Crystal & Symmetry & Theory & Result \\
\hline
Fe6SnGe & P4/mmm & r2SCAN & unit-cell volume 105.3 Å³; number of atoms in the cell 8 \\
Ga3InP3Sb & P3m1, no. 156 & PET-OMAD-S (machine-learned potential) & unit-cell volume (8 atoms) 187.1 Å³ \\
Ga2Pt4Ca & I4/mmm, no. 139 & r2SCAN & unit-cell volume (14 atoms) 234.4 Å³; volume per atom 16.74 Å³ \\
HfLi2I6 & P-31m, no. 162 & PET-OMAD-S+D3(BJ) (machine-learned potential) & unit-cell volume (Z = 1) 268.4 Å³; volume per atom 29.82 Å³ \\